Task: estimate the PET-OMAD-S (machine-learned potential) result for CuGaBTe4 [No. 82].
Answer: unit cell volume 351.4 Å³ and number of formula units Z 2

Task: estimate the r2SCAN+rVV10 result for PbSnO2 [No. 36].
Answer: unit cell volume (16 atoms) 285.8 Å³

Q: What does PBEsol+D3(BJ) give for Ga2Al3PSb4 [No. 160]?
A: The unit cell volume (hexagonal axes) is 786.4 Å³ and the number of formula units Z is 3.

Q: What does SevenNet-0 (machine-learned potential) give for NaO3Br [No. 160]?
A: The conventional cell volume (hexagonal axes) is 258.3 Å³ and the number of formula units Z is 3.

Q: What does optB88-vdW give for NiPtGeSi [No. 6]?
A: The conventional cell volume is 120.2 Å³ and the number of atoms in the cell is 8.

Task: estimate the r2SCAN meta-GGA result for Cs2PtIrO6 [No. 164].
Answer: cell volume V 187.1 Å³, number of formula units Z 1 and volume per atom 18.71 Å³

Q: What does r2SCAN+rVV10 give for Sb3S4 [No. 166]?
A: The unit cell volume (hexagonal axes, 21 atoms) is 511.4 Å³ and the volume per atom is 24.35 Å³.

Task: estimate the r2SCAN meta-GGA result for Cs2Pt3CdTl4 [No. 166].
Answer: cell volume V (hexagonal axes, 30 atoms) 911.1 Å³ and volume per atom 30.37 Å³

Task: estimate the GGA-PBEsol result for Fe2Pt2PdMn2Ni [No. 12].
Answer: unit cell volume 209.0 Å³ and number of formula units Z 2

Q: What does GGA-PBEsol give for CuSbN2 [No. 122]?
A: The volume of the conventional unit cell (Z = 4) is 211.0 Å³.

Task: estimate the vdW-DF3-opt2 result for Na2SiO3 (sodium metasilicate) [No. 36].
Answer: conventional cell volume (24 atoms) 309.1 Å³ and volume per atom 12.88 Å³

Q: What does r2SCAN+rVV10 give for InGeI3 [No. 62]?
A: The conventional cell volume is 717.4 Å³, the number of formula units Z is 4 and the volume per atom is 35.87 Å³.

Task: estimate the rev-vdW-DF2 result for Ge2SnS2Te [No. 156].
Answer: cell volume (Z = 1) 151.3 Å³ and volume per atom 25.22 Å³

Q: What does r2SCAN meta-GGA give for LaZnAl11O19 [No. 186]?
A: The cell volume (Z = 2) is 596.5 Å³.

Q: What does MACE-MPA-0 (machine-learned potential) give for Mo2Al2CN3 [P3m1]?
A: The volume of the unit cell (8 atoms) is 78.14 Å³.

Q: What does GGA-PBEsol give for NiMo3Se8 [No. 148]?
A: The unit cell volume (hexagonal axes, Z = 3) is 673.9 Å³ and the volume per atom is 18.72 Å³.